Simulation summary

Within HSE06, B migration by the vacancy mechanism in GaN (space group P63mc) (wurtzite, on Ga's site, paired with a vacancy of Ga, charge -3) is found to have a migration barrier for 3D percolation of 2.13 eV and a highest transition-state energy among solute hops of 2.13 eV.
Within HSE06, Na migration by the interstitial mechanism in MgO (rock-salt, charge +1) (remark: this method missed its lab check) is found to have a migration energy Em for 3D transport of 0.31 eV.
Within r²SCAN+rVV10 on a learned potential's paths, vacancy-mediated Ga self-diffusion in ordered GaSb0.75As0.25 (space group P-43m) (ion charge: 3, path: the easiest) is found to have an activation barrier for hopping of 1.50 eV.
Within RPA+ on r²SCAN's orbitals, migration of the Li interstitial in polar orthorhombic hafnia (q=+1) (remark: this method missed its lab check) is found to have a [0 0 1] migration barrier of 1.15 eV.